DFT results

Q: What does DFT-HSE06 give for a missing Zn atom (v(Zn)) in ZnWN2 (P6_3/mmc)?
A: The (1-/0) charge transition level above the VBM is 0.01 eV, the (1-/0) charge transition level below the CBM is 0.95 eV, the (2-/1-) charge transition level above the VBM is 0.04 eV and the (2-/1-) charge transition level below the CBM is 0.92 eV.

Q: What does DFT-r2SCAN give for the (130) surface of Ti3GeN (Cmcm) (ending in Ge over 3 Ti)?
A: The γ_surf is 1.71 J/m^2.

Q: What does DFT-r2SCAN give for BaCaSn2O6 (Pmn21)?
A: The elastic modulus c44 is 76.1 GPa, the elastic modulus c55 is 86.7 GPa and the elastic modulus c66 is 89.9 GPa.

Task: estimate the r2SCAN+rVV10 result for CaSnSeS (Pmm2).
Answer: Pugh's ratio B/G 1.73, speed of sound (longitudinal) 4.42 km/s, shear sound velocity 2.52 km/s, mean sound velocity vm 2.80 km/s, Debye temperature 284 K and κ_min 0.61 W m-1 K-1

Q: What does DFT-r2SCAN give for a neutral missing Zn atom (v(Zn)) in Ni21Zn2B20 (I4/mmm) (Zn-rich)?
A: The formation energy of the unrelaxed defect is 1.19 eV and the change in net magnetic moment is 0.0 μB.

Task: estimate the DFT-HSE06 result for N on O's site next to a vacancy of O in MgO (Fm-3m) (remark: N_O–v_O(+5) may not be converged).
Answer: Eb for (N(O)–v(O))••••• formed from N(O)••• + v(O)•• (positive if bound) -1.02 eV

Task: estimate the DFT-r2SCAN result for La3Pt2In3 (P-62m).
Answer: La 5d contribution to N(EF) in states per eV per La atom 0.73, La 4f contribution to N(EF) in states per eV per La atom 0.11, Pt 5d contribution to N(EF) in states per eV per Pt atom 0.15, In 5s contribution to N(EF) in states per eV per In atom 0.040 and In 5p contribution to N(EF) in states per eV per In atom 0.61

Task: estimate the r2SCAN+rVV10 result for Na2CeHfSe4 (P2/m).
Answer: electric field gradient (EFG) Vzz at hafnium nuclei 4.97 ×10²¹ V/m², electric field gradient asymmetry η at the hafnium nucleus 0.97, magnitude of the Hf quadrupole coupling constant 405 MHz and max. NQR freq. (Hf) 78.0 MHz

Task: estimate the r2SCAN+rVV10 result for NbNiS2 (P21/c).
Answer: 3d orbital population per Ni atom (occupied states) 8.8, occupied Ni 3d band centre relative to EF -2.15 eV, 4d orbital population per Nb atom (occupied states) 4.2, occupied Nb 4d band centre relative to EF -3.54 eV, 3p orbital population per S atom (occupied states) 4.5 and occupied S 3p band centre relative to EF -4.51 eV

Q: What does DFT-r2SCAN give for YMgGa (P6_3/mmc)?
A: The interband part of Im ε(ω) at a photon energy of 0.5 eV is 26, the interband part of Im ε(ω) at a photon energy of 0.75 eV is 19, the interband part of Im ε(ω) at a photon energy of 1 eV is 15, the interband part of Im ε(ω) at a photon energy of 1.25 eV is 21, the interband part of Im ε(ω) at a photon energy of 1.5 eV is 28 and the interband part of Im ε(ω) at a photon energy of 2 eV is 27.

Task: estimate the DFT-r2SCAN result for CaGa2O4 (monocalcium gallate) (Pna2_1).
Answer: theoretical direct band gap 3.77 eV

Q: What does DFT-r2SCAN give for ScAl3 (scandium trialuminide) (R-3m)?
A: The 3d orbital population per Sc atom (occupied states) is 2.2, the occupied Sc 3d band centre relative to EF is -2.11 eV, the 3p orbital population per Al atom (occupied states) is 2.2 and the occupied Al 3p band centre relative to EF is -3.70 eV.

Task: estimate the r2SCAN+rVV10 result for Zn3AsICl2 (Pm).
Answer: electric field gradient (EFG) Vzz at arsenic nuclei -3.99 ×10²¹ V/m², electric field gradient asymmetry η at the arsenic nucleus 0.74, magnitude of the As quadrupole coupling constant 30.0 MHz, max. NQR freq. (As) 16.3 MHz, electric field gradient (EFG) Vzz at iodine nuclei -22.2 ×10²¹ V/m² and electric field gradient asymmetry η at the iodine nucleus 0.13

Task: estimate the DFT-r2SCAN result for MgSi2B6 (R3m).
Answer: volume per atom 12.8 Å³/atom

Q: What does DFT (LDA) give for ordered Sn0.8Ge0.2Te (R-3m)?
A: The formation energy is -0.25 eV atom⁻¹.

Q: What does DFT-r2SCAN give for Dy5S7 (C2/m)?
A: The formation energy is -2.40 eV atom⁻¹.

Q: What does DFT-r2SCAN give for Cs2Ba(O2)2 (I-42d)?
A: The volume per atom is 22.9 Å³/atom.

Task: estimate the r2SCAN+rVV10 with HSE06 band edges result for Gd2Ti2O7(100) with a MgPdF6(01-12) overlayer (remark: 4f levels left out).
Answer: valence band offset (MgPdF6 relative to Gd2Ti2O7) -2.83 eV and conduction band offset (MgPdF6 relative to Gd2Ti2O7) -3.08 eV

Task: estimate the DFT-r2SCAN result for NbNiSn (F-43m).
Answer: 5p orbital population per Sn atom (occupied states) 3.0 and occupied Sn 5p band centre relative to EF -3.89 eV

Q: What does DFT-r2SCAN give for Pb5TeO8 (P2_1/c)?
A: The conduction-band effective mass is 0.75 m_e.

Q: What does r2SCAN+U give for K3Co2F7 (C2)?
A: The E above hull is 0.0 meV/atom and the D_calc is 3.50 g/cm^3.

Q: What does r2SCAN+rVV10 with HSE06 band edges give for Cd-site Fe (Fe(Cd)) in ordered Hg0.5Cd0.5Te (P-4m2)?
A: The 0–0 transition energy for electron capture starting from charge state +1 is 0.41 eV, the relaxation energy for electron capture in charge state +1 is 0.12 eV, the vertical emission energy for radiative electron capture by the +1 state is 0.29 eV and the emission FWHM at 300 K for electron capture in charge state +1 is 0.19 eV.

Q: What does DFT-r2SCAN give for AgBiCuO4 (Imma)?
A: The saturation magnetic polarisation Js is 0.12 T and the P(EF) is 66 %.

Q: What does r2SCAN with HSE06 band edges give for Bi-site Zr (Zr(Bi)) in AgBiF4 (P4/mmm) (in the growth that favours it most) (remark: further charges may be stable)?
A: The charge-state 0 formation energy (EF at the VB maximum) is 3.14 eV.

Task: estimate the DFT-r2SCAN result for CsCu4Se3 (P4/mmm).
Answer: elastic modulus c11 75.4 GPa, elastic modulus c12 13.2 GPa, elastic modulus c13 38.7 GPa, elastic modulus c33 56.8 GPa, elastic modulus c44 20.7 GPa and elastic modulus c66 11.2 GPa

Task: estimate the DFT-r2SCAN result for LiCaBO3 (lithium calcium borate) (Pbca).
Answer: electron effective mass mn* (density of states) 0.56 m_e, effective conduction band density of states (300 K) 1e+19 per cm³, gap to the next-higher conduction band 0.23 eV, hole effective mass mp* 3.2 m_e, hole density-of-states effective mass 4.8 m_e and NV (300 K) 2.6e+20 per cm³

Task: estimate the r2SCAN+rVV10 and r2SCAN result for InPSe2S2 (C2) (remark: signs depend on the cell's orientation).
Answer: piezoelectric tensor component e34 -0.08 C m⁻² and piezoelectric tensor component e36 -0.03 C m⁻²

Task: estimate the DFT-r2SCAN result for Sr2NiAuSn4 (Amm2).
Answer: volume-specific absorption cross-section σ_abs/V of a small sphere in H₂O (400–700 nm) 16 μm²/μm³ and volume-specific absorption cross-section σ_abs/V of a small sphere in H₂O (700–1350 nm) 8.4 μm²/μm³

Task: estimate the DFT-r2SCAN result for Zn4MoN4 (P1).
Answer: magnetization M 0.00 μB per atom

Task: estimate the DFT-r2SCAN result for LaNiZn (C2/m).
Answer: reflectivity for light of wavelength 450 nm 56 %, reflectivity for light of wavelength 550 nm 54 %, reflectivity for light of wavelength 633 nm 56 % and reflectivity for light of wavelength 650 nm 57 %

Q: What does r2SCAN+rVV10 and r2SCAN give for Ca3Te2S (P-3m1)?
A: The mean longitudinal optical phonon energy is 33 meV.

Q: What does DFT-r2SCAN give for CaLa2ZrO6 (P2_1/c)?
A: The formation energy is -3.66 eV atom⁻¹.